First-principles data

Compound, Space group, Functional, Interband contribution to ε2 at 0.5 eV, Interband contribution to ε2 at 0.75 eV, Interband contribution to ε2 at 1 eV, Interband contribution to ε2 at 1.25 eV, Interband contribution to ε2 at 1.5 eV, Interband contribution to ε2 at 2 eV
ScAu, P21/m, r2SCAN, 49, 50, 43, 32, 24, 13